Computed values

[r²SCAN] InBS2 (R-3m): energy above the convex hull = 160 meV/atom, cohesive energy per atom = 4.09 eV atom⁻¹, calculated density = 3.77 g/cm3
[r²SCAN] Na2CuF4 (P21/c): energy above the convex hull = 0.0 meV/atom, cohesive energy per atom = 3.88 eV atom⁻¹, calculated density = 3.67 g/cm3
[r2SCAN+rVV10] ordered RaTe0.2S0.8 (C2/m): energy above the convex hull = 26 meV/atom, cohesive energy per atom = 4.52 eV atom⁻¹, calculated density = 6.09 g/cm3, SOC-corrected formation energy = -2.203 eV atom⁻¹
[r2SCAN+U] KCaCeBr6 (P-31c): energy above the convex hull = 16 meV/atom, calculated density = 3.36 g/cm3
[r2SCAN+rVV10] Ti2Se9 (P-1): energy above the convex hull = 26 meV/atom, cohesive energy per atom = 3.79 eV atom⁻¹, calculated density = 4.74 g/cm3
[r²SCAN] ScRhZn4 (F-43m): energy above the convex hull = 0.0 meV/atom, cohesive energy per atom = 3.10 eV atom⁻¹, calculated density = 7.90 g/cm3
[r2SCAN+rVV10] Rb2NaRhCl6 (P-3m1): energy above the convex hull = 5 meV/atom, cohesive energy per atom = 3.41 eV atom⁻¹, calculated density = 3.16 g/cm3
[r2SCAN+U] TiV3O8 (Cc): energy above the convex hull = 22 meV/atom, calculated density = 3.92 g/cm3
[r²SCAN] Ba3Br2F4 (I4/mmm): energy above the convex hull = 5 meV/atom, cohesive energy per atom = 5.05 eV atom⁻¹, calculated density = 5.07 g/cm3
[r²SCAN] Na5OsO6 (C2/m): energy above the convex hull = 0.0 meV/atom, cohesive energy per atom = 4.17 eV atom⁻¹, calculated density = 4.70 g/cm3, SOC-corrected formation energy = -1.623 eV atom⁻¹
[r2SCAN+rVV10] TaAt4 (C2/m): energy above the convex hull = 26 meV/atom, calculated density = 8.70 g/cm3, SOC-corrected formation energy = -0.135 eV atom⁻¹, D(EF) with spin-orbit interaction = 0.25 per eV per atom
[r2SCAN+rVV10] RbPSeS2 (Immm): energy above the convex hull = 7 meV/atom, cohesive energy per atom = 3.40 eV atom⁻¹, calculated density = 3.12 g/cm3
[r2SCAN+rVV10] Sr8Bi4OF2 (I4/mmm): energy above the convex hull = 18 meV/atom, cohesive energy per atom = 4.06 eV atom⁻¹, calculated density = 5.95 g/cm3, SOC-corrected formation energy = -2.015 eV atom⁻¹
[r2SCAN+rVV10] C16H18 (P21/c): energy above the convex hull = 107 meV/atom, cohesive energy per atom = 4.93 eV atom⁻¹, calculated density = 1.21 g/cm3
[r2SCAN+rVV10] BaSnS2 (P21/c): energy above the convex hull = 0.0 meV/atom, cohesive energy per atom = 4.49 eV atom⁻¹, calculated density = 4.62 g/cm3, SOC-corrected formation energy = -1.527 eV atom⁻¹ [observed: density 4.65 g/cm³ (monoclinic, calculated from X-ray cell)]
[r2SCAN+rVV10] SrLaCuTe2Se (Cmcm): energy above the convex hull = 51 meV/atom, cohesive energy per atom = 4.58 eV atom⁻¹, calculated density = 5.93 g/cm3, SOC-corrected formation energy = -1.570 eV atom⁻¹
[r2SCAN+rVV10] La3NTe3 (C2/m): energy above the convex hull = 32 meV/atom, cohesive energy per atom = 5.45 eV atom⁻¹, calculated density = 6.13 g/cm3, SOC-corrected formation energy = -1.875 eV atom⁻¹
[r²SCAN] chalcopyrite GaAs0.5P0.5: energy above the convex hull = 3 meV/atom, cohesive energy per atom = 3.47 eV atom⁻¹, calculated density = 4.75 g/cm3
[r2SCAN+rVV10] C9H6N2S (P-1): energy above the convex hull = 321 meV/atom, cohesive energy per atom = 5.19 eV atom⁻¹, calculated density = 1.42 g/cm3
[r2SCAN+U] FeMoO4 (P2/c): energy above the convex hull = 10 meV/atom, calculated density = 5.36 g/cm3 [observed: FeMoO4 (β (MnMoO4 type, monoclinic), C2/m): density 4.368 g/cm³ (X-ray density)]
[r²SCAN] ordered Cs1.5Rb0.5ZnSn (Pm): energy above the convex hull = 1 meV/atom, cohesive energy per atom = 1.78 eV atom⁻¹, calculated density = 4.12 g/cm3, SOC-corrected formation energy = -0.252 eV atom⁻¹
[r2SCAN+rVV10] Rb3VO3Se (R3c): energy above the convex hull = 15 meV/atom, cohesive energy per atom = 4.48 eV atom⁻¹, calculated density = 3.67 g/cm3
[r²SCAN] CsAgAlF6 (Pnma): energy above the convex hull = 0.0 meV/atom, cohesive energy per atom = 4.27 eV atom⁻¹, calculated density = 4.61 g/cm3
[r2SCAN+rVV10] U(C2O4)2·2H2O (C2/c): energy above the convex hull = 60 meV/atom, cohesive energy per atom = 5.46 eV atom⁻¹, calculated density = 3.71 g/cm3, SOC-corrected formation energy = -1.527 eV atom⁻¹
[r²SCAN] Ce2CdN2Se2 (P42/nmc): energy above the convex hull = 18 meV/atom, cohesive energy per atom = 4.94 eV atom⁻¹, calculated density = 6.57 g/cm3
[r2SCAN+rVV10] KYS2 (R-3m): energy above the convex hull = 0.0 meV/atom, cohesive energy per atom = 5.06 eV atom⁻¹, calculated density = 3.13 g/cm3
[r²SCAN] RbBiCr2O8 (Pnna): energy above the convex hull = 0.0 meV/atom, cohesive energy per atom = 4.58 eV atom⁻¹, calculated density = 4.66 g/cm3, SOC-corrected formation energy = -1.812 eV atom⁻¹
[r²SCAN] In2O3 (R-3): energy above the convex hull = 93 meV/atom, cohesive energy per atom = 4.42 eV atom⁻¹, calculated density = 6.85 g/cm3 [observed: In2O3 (Ia-3): cohesive energy 4.46 eV per atom (heats of formation), density 7.2 g/cm³]
[r2SCAN+U] Sr3Fe2IrO9 (C2/m): energy above the convex hull = 0.0 meV/atom, calculated density = 6.45 g/cm3, SOC-corrected formation energy = -2.208 eV atom⁻¹
[r2SCAN+U] Pr4V5Si4O22 (P-1) (remark: 4f levels left out): energy above the convex hull = 0.0 meV/atom, calculated density = 5.17 g/cm3, net moment of the non-4f electrons = 9 μB per formula unit
[r2SCAN+rVV10] Rb2NaAlP2 (Ibam): energy above the convex hull = 0.0 meV/atom, cohesive energy per atom = 2.97 eV atom⁻¹, calculated density = 2.96 g/cm3
[r2SCAN+rVV10] NaLi2AsI6 (R3): energy above the convex hull = 40 meV/atom, cohesive energy per atom = 2.50 eV atom⁻¹, calculated density = 4.46 g/cm3, SOC-corrected formation energy = -0.867 eV atom⁻¹